GaCu$_{2}$Pt$_{2}$ in R$\bar{3}$m; mBEEF; density of states within about 0.2 eV of the Fermi level 0.539 states/eV per atom
VSb$_{4}$ in C2/c; r2SCAN (remark: doubtful: it relaxed to a cell whose proportions differ from the given one's by over 8%); density of states within about 0.2 eV of the Fermi level 0.178 states/eV per atom; spin polarisation near the Fermi level 29.14 %; shear modulus (Hill average) 30.78 GPa; Young's modulus (Hill average) 76.37 GPa; largest spin moment on one atom 2.519 μB; Poisson's ratio (Hill average) 0.240
NiFe$_{2}$Mn in P4/mmm, biaxially strained by +1.6% in the (001) plane; HSE06; density of states within about 0.2 eV of the Fermi level 0.284 states/eV per atom; spin polarisation near the Fermi level -25.95 %; largest spin moment on one atom 3.406 μB
SrPtIn in P-62m, (10-10) surface, 13.1 Å film; r2SCAN+SOC (remark: doubtful); density of states within about 0.2 eV of the Fermi level 0.524 states/eV per atom
Au3Cu5 in Cmmm, at 12 GPa; r2SCAN; density of states within about 0.2 eV of the Fermi level 0.267 states/eV per atom
AlTa$_{2}$ in P6$_{3}$/mmc; vdW-DF3-opt2; density of states within about 0.2 eV of the Fermi level 0.663 states/eV per atom
AlPt$_{4}$Sc$_{2}$Si in Amm2, (010)-oriented surface, slab thickness = 8.8 Å; r2SCAN; density of states within about 0.2 eV of the Fermi level 0.398 states/eV per atom
indium bismuthide in P$\bar{6}$m2; r2SCAN+D3(BJ) (remark: doubtful: it relaxed to a cell whose proportions differ from the given one's by over 8%); density of states within about 0.2 eV of the Fermi level 0.500 states/eV per atom; mean Fermi velocity 11.15 10⁵ m/s
Sn$_{2}$InAu in P4/mmm; LDA (remark: doubtful); density of states within about 0.2 eV of the Fermi level 0.446 states/eV per atom; mean Fermi velocity 8.063 10⁵ m/s
ordered Ba$_{2}$Zn$_{0.5}$Cd$_{0.5}$ in Cmmm, biaxially strained by -1.5% in the (001) plane; r2SCAN+SOC; density of states within about 0.2 eV of the Fermi level 1.020 states/eV per atom; energy relative to the unstrained cell 2.027 meV/atom; mean in-plane stress, positive in tension -0.476 GPa
Ru2AlCu in R-3m, on the lattice of Ru2NiCu; PBEsol (remark: doubtful); density of states within about 0.2 eV of the Fermi level 0.874 states/eV per atom
CuZr$_{3}$As in Cmcm; HSE06 (remark: doubtful: it relaxed to a cell whose proportions differ from the given one's by over 8%); density of states within about 0.2 eV of the Fermi level 0.651 states/eV per atom
AlZrSe in P4/nmm, constrained to the ZrGaSe lattice; PBEsol; density of states within about 0.2 eV of the Fermi level 0.497 states/eV per atom
Ga$_{4}$IrCa in Pmma, (001)-oriented surface, slab thickness = 20.7 Å; optB88-vdW; density of states within about 0.2 eV of the Fermi level 0.352 states/eV per atom
Ag$_{2}$ScY$_{3}$ in P4/mmm, (101)-oriented surface, slab thickness = 13.6 Å; HSE06; density of states within about 0.2 eV of the Fermi level 0.739 states/eV per atom
HfZr2MoC4 in C2/m, (010) surface, 4.8 Å film; v2-sregTM; density of states within about 0.2 eV of the Fermi level 0.404 states/eV per atom
Ru$_{2}$YP$_{2}$ in I4/mmm, constrained to the ScRu$_{2}$P$_{2}$ lattice; PBEsol; density of states within about 0.2 eV of the Fermi level 0.355 states/eV per atom
WCoIr in Imm2; r2SCAN; density of states within about 0.2 eV of the Fermi level 0.817 states/eV per atom; mean Fermi velocity 3.579 10⁵ m/s; spin polarisation near the Fermi level -51.45 %; largest spin moment on one atom 1.467 μB
Zn$_{3}$NbTi$_{2}$ in P4/mmm, (110)-oriented surface, slab thickness = 6.0 Å; HSE06; density of states within about 0.2 eV of the Fermi level 0.851 states/eV per atom
Cu$_{2}$BaO$_{3}$ in Cmmm; BLYP; density of states within about 0.2 eV of the Fermi level 0.294 states/eV per atom
BaZn2Al5 in Immm; GAM; density of states within about 0.2 eV of the Fermi level 0.299 states/eV per atom
CuTaTi in P4/nmm, P = 3 GPa; vdW-DF-cx; density of states within about 0.2 eV of the Fermi level 0.894 states/eV per atom
Sc$_{2}$BaS$_{3}$ in P$\bar{3}$m1, (11$\bar{2}$0)-oriented surface, slab thickness = 7.6 Å; vdW-DF3-opt2; density of states within about 0.2 eV of the Fermi level 0.620 states/eV per atom
ZnNiPtTi in I$\bar{4}$m2, -2.25% uniaxial strain parallel to [100]; PBEsol (remark: doubtful: the average over energy may be far from the value at the Fermi level itself, and can even change the other way); density of states within about 0.2 eV of the Fermi level 0.648 states/eV per atom